First-principles data

- yttrium orthoniobate (YNbO4) in P2/c: r2SCAN electron mass (at 16° from [10−1]) 1.7 m_e, electron mass (at 14° from [101]) 2.7 m_e, electron mass (along b) 3.3 m_e
- Rb2NaLiTe2 in P-4m2: WC (remark: doubtful) hole mass (harmonic mean over directions) 0.864 m_e
- Ti8TaNb6 in R-3: r2SCAN quadrupole coupling size (Nb) 48.8 MHz, highest NQR line (Nb) 7.99 MHz
- Fe6GeSi in P4/mmm: r2SCAN interband ε2 (3 eV) 14, interband ε2 (5 eV) 6.8
- TaNb2VN in P4/mmm: r2SCAN mean interband ε2 from 800 to 2500 nm 44
- Ba3Cu2Sn4 in C2/m: r2SCAN wavelength (dip in reflectance) 540 nm, reflectance (dip in reflectance) 35 %
- Tl2NpPuS4 in P2/m: r2SCAN+rVV10 formation energy -1.5 eV/atom
- CuTe2 in Pnma: PBEsol density 7.60 g/cm³, energy above competing phases 25 meV/atom, states at Fermi level 0.52 per eV per atom
- Ga3AlSb4 in P-43m: r2SCAN+rVV10 mean Bader basin volume (Ga) 20.6 Å³, mean Bader basin volume (Al) 10.1 Å³, mean Bader basin volume (Sb) 39.3 Å³
- CaCoIn4 in Pmma: r2SCAN log moment slope with log volume 11.2, hydrostatic bulk modulus 57.5 GPa
- Rb5O2Br in Cmcm: HSE06 computed least direct gap 1.67 eV, computed band gap with spin-orbit coupling 1.67 eV
- langasite-type La3Ga5SnO14, n-type carriers: r2SCAN + SOC Seebeck coefficient at 900 K (doping 1e+18 per cm³) -527 μV/K, Seebeck coefficient at 900 K (doping 1e+19 per cm³) -331 μV/K, Seebeck coefficient at 900 K (doping 1e+20 per cm³) -150 μV/K
- Tl2BaMnCl6 in P21/c: r2SCAN+U+rVV10 net magnetic moment 0.5 μB/atom
- Ba3NF3 in P21/m: diffusion Monte Carlo on cohesion (with LDA's fixed nodes) cohesive energy by diffusion Monte Carlo 4.76 eV per atom
- Zr2NbCu in P4/mmm: r2SCAN colour CIELAB (L*) 79, colour CIELAB (a*) 2, colour CIELAB (b*) 3, colour CIELAB (C*) 4
- spinel CuCrTiS4 in Imma: HSE06 computed least direct gap 0.27 eV
- V2WTi2 in R-3m: r2SCAN phonon-limited resistivity at 300 K 55 μΩ cm
- PbBAsO5 in P31: r2SCAN (remark: signs depend on the cell's orientation) electrons' part of the Pockels coefficient (r33) -0.35 pm/V, electrons' part of the Pockels coefficient (r22) 0.30 pm/V, electrons' part of the Pockels coefficient (r11) -0.02 pm/V, electrons' part of the Pockels coefficient (r41) 0.00 pm/V, electrons' part of the Pockels coefficient (r51) 0.25 pm/V, electrons' part of the Pockels coefficient (r13) 0.26 pm/V
- W3MoSe4S4 in P3m1: r2SCAN+rVV10 electrons per atom (filled shells, S 3p) 4.3, band centre from the valence band top (filled shells, S 3p) -4.24 eV
- dichromium trisulfide (Cr2S3) in P-31c: r2SCAN volume 17 Å³/atom
- IrCuAl2 in Fm-3m: PBEsol lowest optical phonon at the zone centre (negative if imaginary) 119.6 cm⁻¹, electron-phonon coupling constant λ 0.647, electrons' mean free path at 300 K 8.909 nm
- YScGe2O7 in C2, -0.8% biaxial strain in the (001) plane: PBEsol lowest optical phonon at the zone centre (negative if imaginary) 69.54 cm⁻¹
- amorphous B35C56N9 (2.720 g/cm3): r2SCAN+rVV10 (remark: a learned potential made the glass) harmonic heat capacity (100 K) 0.111 J/(g K), harmonic heat capacity (150 K) 0.270 J/(g K), harmonic heat capacity (200 K) 0.460 J/(g K), harmonic heat capacity (250 K) 0.656 J/(g K), harmonic heat capacity (300 K) 0.841 J/(g K), harmonic heat capacity (400 K) 1.15 J/(g K)
- Sr2ZnSbP in P21/m, at 300 K: r2SCAN+rVV10 frequency below which heat is carried (50%) 43 cm-1, frequency below which heat is carried (90%) 102 cm-1
- CsKPdH2 in R3m: PET-OMat-S (machine-learned potential) (remark: without LO-TO splitting) highest zone-center phonon frequency 1698 cm-1
- BaCO3 in Pmmn, interstitial O, in the growth that favours it most: r2SCAN with HSE06 band edges (remark: further charges may be stable) formation energy with Fermi level at valence band top (charge 0) 3.50 eV, formation energy with Fermi level at valence band top (charge -1) 5.56 eV, formation energy with Fermi level at valence band top (charge -2) 7.88 eV
- indium oxide hydroxide (InO(OH)) in Pmn21, n-type carriers: r2SCAN + SOC Seebeck coefficient at 900 K (doping 1e+18 per cm³) -467 μV/K, Seebeck coefficient at 900 K (doping 1e+19 per cm³) -273 μV/K, Seebeck coefficient at 900 K (doping 1e+20 per cm³) -107 μV/K
- K-dawsonite (potassium aluminum hydroxycarbonate): r2SCAN field gradient Vzz (C) 2.79 ×10²¹ V/m², field gradient's asymmetry (C) 0.35
- Ba(NO3)Cl in Pnma, point defect Cl_O, site 8d at 0.07 0.55 0.35: r2SCAN with HSE06 band edges (remark: further charges may be stable) emission width at 300 K (hole capture at charge -1) 0.77 eV
- MgGe2O3 in Pnma: HSE06 computed band gap 2.3 eV
- Pm-3m Ca3PN(110) on P-4m2 AlInP2(112) [zincblende (110)]: r2SCAN+rVV10 work of separation 0.857 J/m², shortest distance across 2.68 Å
- YSe (100)/Rb2PtC2 (10-10): r2SCAN+rVV10 (remark: this method failed a lab check: work of separation) work of separation 0.228 J/m²